Simulation summary

r²SCAN+U run on BaMnGaF7 (C2/c, No. 15) finished: formation energy per atom = -3.37 eV per atom
r²SCAN run on ordered Cs0.5Rb0.5LaThTiO6 (P4mm, No. 99) finished: formation energy per atom = -3.48 eV per atom
SG4 run on Ga7P2Bi4Sb (R3m, No. 160) (remark: doubtful: it includes the strain energy of another functional's geometry) finished: formation energy per atom = 0.03 eV per atom
r²SCAN run on Y3PdAg (P-1) finished: formation energy per atom = -0.41 eV per atom
r²SCAN+rVV10 run on Mg2SnS4 (Pnma, No. 62) finished: formation energy per atom = -1.18 eV per atom
r²SCAN+rVV10 run on C2H8ONI (P-1, No. 2) finished: formation energy per atom = -0.43 eV per atom
PET-OMat-S (machine-learned potential) run on ReMo2PtTe8 (P2/m, No. 10) (remark: doubtful: it includes the strain energy of another functional's geometry) finished: formation energy per atom = -0.02 eV per atom
PET-MAD-S 1.6 (machine-learned potential) run on Hf3Nb2C4 (C2/m, No. 12) finished: formation energy per atom = -0.94 eV per atom
HSE run on Zr6ZnSb2 (P-62m, No. 189) (remark: doubtful: it includes the strain energy of another functional's geometry) finished: formation energy per atom = -0.64 eV per atom
r²SCAN run on Hf5Co6Zn (Immm, No. 71) finished: formation energy per atom = -0.35 eV per atom
r²SCAN run on Ca2TaMoO6 (P21/c, No. 14) finished: formation energy per atom = -2.97 eV per atom
r²SCAN run on Y2CoCu (Amm2, No. 38) finished: formation energy per atom = -0.12 eV per atom